Calculated properties

When SrLa2Mn2O7 in I4mm is calculated with r2SCAN+U, the single-crystal elastic constant C11 is 268 GPa, the single-crystal elastic constant C12 is 89.6 GPa, the single-crystal elastic constant C13 is 105 GPa, the single-crystal elastic constant C33 is 257 GPa, the single-crystal elastic constant C44 is 79.9 GPa and the single-crystal elastic constant C66 is 81.2 GPa.
When Sc2Ni3Cu3 in R32 is calculated with r2SCAN, the atomic volume is 13 A^3/atom.
When Bi6ZnO16S2 in C2 is calculated with r2SCAN shifted to the HSE06 gap, the photon energy hν at the 1 per micron onset of direct absorption is 4.38 eV, the calculated absorption onset relative to the band gap is 0.16 eV, the photon energy hν at the 10 per micron onset of direct absorption is 5.24 eV, the direct absorption coefficient at 589 nm is 0.00 per μm and the ideal solar cell efficiency η (thickness L = 0.5 μm, direct absorption) is 0.0 %.
We ran r2SCAN on the Zr-W-Ni compound Zr9W4Ni in P63/mmc and found that its zirconium 4d density of states at the Fermi energy per eV per zirconium atom is 0.75, its tungsten 5d density of states at the Fermi energy per eV per tungsten atom is 0.66 and its nickel 3d density of states at the Fermi energy per eV per nickel atom is 0.38.
When LiNa3B2F10 in C2/m is calculated with PBEsol, the one-third of the trace of the high-frequency dielectric tensor is 1.761 and the mean long-wavelength refractive index is 1.327.
We ran r2SCAN on a neutral Fe vacancy (next to 4 Fe, 2 Ni and 6 Pt) in Fe6Pt5Ni in Immm (36-atom cell, from the pure elements) (remark: doubtful: it includes the strain energy of another functional's geometry) and found that its energy of formation is 1.6 eV.
We ran r2SCAN on scandium zirconium rhodium boride (Sc2ZrRh5B2) in P4/mbm and found that its bare Drude plasma energy is 3.61 eV, its unscreened plasma energy (minimum over polarisation directions) is 1.49 eV, its energy of the lowest plasmon mode is 13.92 eV, its opaque-surface solar absorptance α_sol is 46 %, its visible light transmittance of a 10 nm film is 28 % and its width of the hyperbolic frequency range is 0.00 eV.
When SrCaSc4O8 in F-43m (+2.25% biaxial strain in the (110) plane, other dimensions held) is calculated with HSE06+BSE, the ground-state direct-exciton binding energy is 0.756 eV, the E_X (lowest bright state) is 4.954 eV and the index of refraction n at a wavelength of 589 nm accounting for electron-hole attraction is 2.041.